Simulation summary

r²SCAN gives MgP2 [No. 96] (remark: signs depend on the cell's orientation) an electronic contribution to the electro-optic coefficient r41 of 0.00 pm/V. r²SCAN and r²SCAN+rVV10 gives GaS (gallium monosulfide) [No. 187] (remark: signs depend on the cell's orientation) an electronic contribution to the electro-optic coefficient r22 of 1.90 pm/V. r²SCAN predicts that Al3O7SrY [No. 35] (remark: signs depend on the cell's orientation) has an electronic contribution to the electro-optic coefficient r33 of 0.12 pm/V, an electronic contribution to the electro-optic coefficient r13 of 0.10 pm/V, an electronic contribution to the electro-optic coefficient r51 of 0.10 pm/V, an electronic contribution to the electro-optic coefficient r23 of -0.14 pm/V and an electronic contribution to the electro-optic coefficient r42 of -0.14 pm/V. r²SCAN predicts that BaGeO3 [P212121] (remark: signs depend on the cell's orientation) has an electronic contribution to the electro-optic coefficient r63 of 0.15 pm/V, an electronic contribution to the electro-optic coefficient r52 of 0.15 pm/V and an electronic contribution to the electro-optic coefficient r41 of 0.15 pm/V. r²SCAN predicts that Al6MgO10 [No. 8] (remark: signs depend on the cell's orientation) has an electronic contribution to the electro-optic coefficient r33 of -0.03 pm/V, an electronic contribution to the electro-optic coefficient r13 of -0.01 pm/V, an electronic contribution to the electro-optic coefficient r23 of 0.00 pm/V, an electronic contribution to the electro-optic coefficient r11 of 0.00 pm/V, an electronic contribution to the electro-optic coefficient r31 of -0.01 pm/V and an electronic contribution to the electro-optic coefficient r51 of -0.01 pm/V. r²SCAN gives BaAl2GeS6 [P1] (remark: signs depend on the cell's orientation) an electronic contribution to the electro-optic coefficient r33 of 0.72 pm/V, an electronic contribution to the electro-optic coefficient r22 of 1.25 pm/V, an electronic contribution to the electro-optic coefficient r11 of 1.74 pm/V, an electronic contribution to the electro-optic coefficient r43 of -1.30 pm/V, an electronic contribution to the electro-optic coefficient r21 of -0.93 pm/V and an electronic contribution to the electro-optic coefficient r62 of -0.94 pm/V. r²SCAN predicts that InP3O9 [Cc] (remark: signs depend on the cell's orientation) has an electronic contribution to the electro-optic coefficient r23 of 0.47 pm/V, an electronic contribution to the electro-optic coefficient r42 of 0.48 pm/V, an electronic contribution to the electro-optic coefficient r21 of 0.05 pm/V, an electronic contribution to the electro-optic coefficient r33 of -0.47 pm/V, an electronic contribution to the electro-optic coefficient r11 of 0.11 pm/V and an electronic contribution to the electro-optic coefficient r51 of -0.10 pm/V. r²SCAN gives CuAlGeS4 [I-4] (remark: signs depend on the cell's orientation) an electronic contribution to the electro-optic coefficient r41 of 2.00 pm/V, an electronic contribution to the electro-optic coefficient r63 of 2.13 pm/V, an electronic contribution to the electro-optic coefficient r51 of -1.80 pm/V and an electronic contribution to the electro-optic coefficient r13 of -1.92 pm/V. r²SCAN predicts that HfO8Si2Zr [No. 119] (remark: signs depend on the cell's orientation) has an electronic contribution to the electro-optic coefficient r51 of 0.01 pm/V and an electronic contribution to the electro-optic coefficient r13 of 0.02 pm/V. r²SCAN and r²SCAN+rVV10 predicts that AsBFH4NO4 [No. 9] (remark: signs depend on the cell's orientation) has an electronic contribution to the electro-optic coefficient r31 of 0.49 pm/V, an electronic contribution to the electro-optic coefficient r42 of 0.50 pm/V, an electronic contribution to the electro-optic coefficient r33 of 0.18 pm/V, an electronic contribution to the electro-optic coefficient r53 of 0.48 pm/V, an electronic contribution to the electro-optic coefficient r21 of -0.78 pm/V and an electronic contribution to the electro-optic coefficient r62 of -0.79 pm/V.